First-principles data

[r2SCAN with HSE06 band edges] wurtzite-stannite CdCu2GeS4 (Pmn2_1), Al_Ge defect, in the growth that favours it most: formation energy (E_F = E_g/2) = 0.28 eV
[r2SCAN+rVV10 with HSE06 band edges] B2BaSe4 (Cccm), Se_i defect, in the growth that favours it most: formation energy (E_F = E_g/2) = 0.87 eV
[r2SCAN+rVV10 with HSE06 band edges] CdCu2SnTe4 (I-42m), Ho_Cd defect, in the growth that favours it most: formation energy (E_F = E_g/2) = 1.50 eV
[r2SCAN with HSE06 band edges] sphalerite (SZn), V_Zn defect, in the growth that favours it most (remark: further charges may be stable): formation energy (E_F = E_g/2) = 1.18 eV
[r2SCAN with HSE06 band edges] AgGa3As2Se2 (P-4m2), N on Se's site, in the growth that favours it most: formation energy (E_F = E_g/2) = 2.65 eV
[r2SCAN+rVV10 with HSE06 band edges] AgP2S6Sc (P-31c), V_Ag defect, in the growth that favours it most (remark: further charges may be stable): formation energy (E_F = E_g/2) = -0.30 eV
[r2SCAN with HSE06 band edges] ZnBe3Se4 (P-43m), Zn on Se's site, in the growth that favours it most: formation energy (E_F = E_g/2) = 3.31 eV
[r2SCAN with HSE06 band edges] AgAlP2S6 (Fdd2), Cl_S defect, site 16b at 0.03 0.27 0.66, in the growth that favours it most: formation energy (E_F = E_g/2) = 1.25 eV